Calculated properties

## Ba3SrZn2Bi2Sb2 in Pm
r2SCAN+SOC results
volume of the unit cell: 363.1 Å³
number of atoms in the cell: 10

## BiLuRa$_{2}$O$_{6}$ in No. 225
HSE06 results
volume of the unit cell (Z = 4): 635.6 Å³

## AlGa$_{3}$N$_{4}$ in No. 156
GGA-PBEsol results
volume of the unit cell: 89.11 Å³
number of formula units Z: 1

## GaLuO$_{3}$ in No. 194
PET-MAD-S 1.6 (machine-learned potential) results
volume of the unit cell: 118.5 Å³
number of formula units Z: 2
volume per atom: 11.85 Å³

## beta-Cu2HgI4 in I-42m
LDA results
volume of the unit cell: 419.2 Å³
number of formula units Z: 2
volume per atom: 29.94 Å³

## Al$_{10}$TiW in No. 149
PET-OMAD-S (machine-learned potential) results
volume of the unit cell (12 atoms): 185.0 Å³
volume per atom: 15.41 Å³

## GeSnSSe in No. 160
LDA results
volume of the unit cell (hexagonal axes, 12 atoms): 268.0 Å³

## SiC in No. 44
GFN1-xTB (tight binding) results
volume of the unit cell (16 atoms): 199.4 Å³

## LiBrF$_{6}$ in No. 166
GGA-PBEsol results
remark: doubtful: two programs disagree under PBEsol
volume of the unit cell (hexagonal axes, Z = 3): 406.8 Å³

## Pd$_{6}$ScSb in No. 123
GGA-PBEsol results
volume of the unit cell: 124.6 Å³
number of formula units Z: 1
volume per atom: 15.58 Å³

## Nb$_{4}$Ta$_{2}$C$_{3}$ in No. 164
rev-vdW-DF2 results
volume of the unit cell (9 atoms): 126.5 Å³
volume per atom: 14.06 Å³

## ZnBaB$_{2}$O$_{5}$ in No. 5
r²SCAN results
volume of the unit cell (18 atoms): 236.9 Å³

## Ti2V3W in R-3m
r²SCAN results
volume of the unit cell (hexagonal axes, Z = 3): 276.0 Å³
volume per atom: 15.34 Å³

## Al$_{2}$Ga$_{2}$Li in No. 139
GGA-PBEsol results
volume of the unit cell: 184.0 Å³
number of atoms in the cell: 10

## paratellurite (TeO$_{2}$)
HSE06 results
volume of the unit cell (12 atoms): 181.8 Å³

## anatase TiO2 in I41/amd
PET-MAD-S 1.6+D3(BJ) (machine-learned potential) results
volume of the unit cell (12 atoms): 134.9 Å³

## SiGe in No. 119
GFN1-xTB (tight binding) results
volume of the unit cell: 276.6 Å³
number of atoms in the cell: 12
volume per atom: 23.05 Å³

## LiAlSi in F-43m
PET-OMAD-S (machine-learned potential) results
volume of the unit cell: 205.2 Å³
number of formula units Z: 4

## Pb$_{4}$ReMnSr$_{2}$ in No. 119
LDA results
volume of the unit cell: 428.8 Å³
number of formula units Z: 2
volume per atom: 26.80 Å³

## Al$_{8}$Pd$_{9}$Sr$_{2}$ in No. 166
GGA-PBE results
volume of the unit cell (hexagonal axes, 57 atoms): 990.1 Å³

## SiAs2Te4 in P42/m
r2SCAN+rVV10 results
volume of the unit cell: 479.1 Å³
number of formula units Z: 2

## In$_{4}$Pd$_{3}$ in No. 12
SevenNet-0 (machine-learned potential) results
volume of the unit cell: 301.2 Å³
number of atoms in the cell: 14

## beta-Ga$_{2}$O$_{3}$ in No. 12
GFN1-xTB (tight binding) results
volume of the unit cell (20 atoms): 223.7 Å³

## Ga$_{2}$AuLa$_{8}$ in No. 12
r²SCAN results
volume of the unit cell: 688.4 Å³
number of formula units Z: 2
volume per atom: 31.29 Å³

## Sc2Te3 in R-3c
PET-OMat-S+D3(BJ) (machine-learned potential) results
volume of the unit cell (hexagonal axes, Z = 6): 876.8 Å³

## Pd$_{6}$TaMg in No. 123
LAK results
volume of the unit cell (8 atoms): 130.1 Å³

## Al$_{2}$ZnRh in No. 186
r²SCAN results
volume of the unit cell (8 atoms): 119.8 Å³

## hexagonal close-packed Rh
MEAM (force field) results
volume of the unit cell: 27.46 Å³
number of atoms in the cell: 2
volume per atom: 13.73 Å³

## VTaHf$_{2}$Ge$_{2}$ in No. 71
r²SCAN results
volume of the unit cell: 207.0 Å³
number of formula units Z: 2

## Ca$_{6}$LiNa$_{2}$N$_{3}$Te$_{3}$ in No. 12
GGA-PBEsol results
remark: doubtful: it relaxed to a cell whose proportions differ from the given one's by over 8%
volume of the unit cell (30 atoms): 629.5 Å³
volume per atom: 20.98 Å³

## Hf$_{2}$Ge in No. 140
LDA results
volume of the unit cell: 219.8 Å³
number of atoms in the cell: 12

## Ca$_{2}$GeO$_{4}$ in No. 70
HSE06 results
volume of the unit cell (56 atoms): 784.6 Å³
volume per atom: 14.01 Å³